Computed values

According to r2SCAN+rVV10 shifted to the HSE06 gap, Ba2SiP2 in P21/c has a refractive index at long wavelengths of 3.05, an electronic permittivity of 9.29, a refractive index at 589 nm of 3.23, a birefringence at long wavelengths of 0.379, a birefringence at 589 nm of 1.487 and an onset of direct absorption at 1 per μm of 1.17 eV.
At the r2SCAN shifted to the HSE06 gap level, SrPdPtO₆ in P312 shows a refractive index at long wavelengths of 3.28, an electronic permittivity of 10.7, a birefringence at long wavelengths of 0.890, a birefringence at 589 nm of 1.526 and an onset of direct absorption at 1 per μm of 1.09 eV.
According to r2SCAN+rVV10 shifted to the HSE06 gap, K₂HfI₂Br₄ in I4/mmm has a refractive index at long wavelengths of 1.95, an electronic permittivity of 3.79, a refractive index at 589 nm of 2.03, a birefringence at long wavelengths of 0.041, a birefringence at 589 nm of 0.052 and a Abbe number of 16.
At the r2SCAN+U shifted to the HSE06 gap level, Zn₂Ni₃O₈ in P6₃mc shows a refractive index at long wavelengths of 2.88, an electronic permittivity of 8.32, a refractive index at 589 nm of 3.60, a birefringence at long wavelengths of 0.214, a birefringence at 589 nm of 0.395 and an onset of direct absorption at 1 per μm of 2.10 eV.
According to r2SCAN shifted to the HSE06 gap, Sm3NS3 in Pnma has a refractive index at long wavelengths of 2.54, an electronic permittivity of 6.43, a refractive index at 589 nm of 2.72, a birefringence at long wavelengths of 0.017, a birefringence at 589 nm of 0.015 and an onset of direct absorption at 1 per μm of 2.66 eV.
At the r2SCAN shifted to the HSE06 gap level, beta-lithium ditellurite shows a refractive index at long wavelengths of 1.92, an electronic permittivity of 3.70, a refractive index at 589 nm of 1.98, a birefringence at long wavelengths of 0.184, a birefringence at 589 nm of 0.209 and a Abbe number of 25.
According to r2SCAN+rVV10 shifted to the HSE06 gap, MnGaSe₃ in C2/m has a refractive index at long wavelengths of 3.63, an electronic permittivity of 13.2, a refractive index at 589 nm of 2.84, a birefringence at long wavelengths of 0.888, a birefringence at 589 nm of 0.437 and an onset of direct absorption at 1 per μm of 0.66 eV.
At the r2SCAN+rVV10 shifted to the HSE06 gap level, CaMgBr₄ in C2/m shows a refractive index at long wavelengths of 1.81, an electronic permittivity of 3.28, a refractive index at 589 nm of 1.84, a birefringence at long wavelengths of 0.035, a birefringence at 589 nm of 0.038 and a Abbe number of 35.